Calculations on n-type conduction in HoLiO2 (space group P2_1/c) with hybrid DFT (HSE06) yield a thermopower at 900 K for a doping level of 1e+18 cm⁻³ of -538 uV/K, a thermopower at 900 K for a doping level of 1e+19 cm⁻³ of -341 uV/K and a thermopower at 900 K for a doping level of 1e+20 cm⁻³ of -159 uV/K.
Calculations on InAl2P3 (space group Cmc21) (temperature: 300) with Boltzmann equation in r2SCAN yield a directionally averaged lattice contribution to the thermal conductivity at 300 K (DFT, r2SCAN) of 26.83 W/mK, a r2SCAN BTE phonon thermal conductivity κph in the direction of poorest heat conduction at 300 K of 25.87 W/mK, a κL anisotropy (max/min) at 300 K from the r²SCAN phonon BTE of 1.08, a mean fractional phonon linewidth at T = 300 K from r²SCAN Boltzmann transport calculations of 0.50 % and a proportion of κL due to wave-like phonon tunnelling at 300 K (Boltzmann equation, r2SCAN) of 0.00 %.
With DFT (r2SCAN), we obtain for InIrZr (space group Pnma) a Zr–Ir nearest-neighbor distance of 2.62 angstrom and an Ir–In nearest-neighbor distance of 2.69 angstrom.
With r2SCAN+rVV10, we obtain for AuBiNa2Cl6 (space group P1) a formation energy per atom of -1.37 eV per atom.